Within r2SCAN+U+rVV10, Cl₆CoZn₂ [C2/c, #15] is found to have an enthalpy of formation of -1.21 eV/atom.
Ag₂AlSr [Cmcm, #63] was studied in DFT (r2SCAN), where its enthalpy of formation equals -0.22 eV/atom.
Within DFT (r2SCAN), CCrV₃ [C2/m, #12] is found to have an enthalpy of formation of -0.26 eV/atom.
Within r2SCAN+rVV10, CdF₆Sn₂ [P1̄, #2] is found to have an enthalpy of formation of -2.47 eV/atom.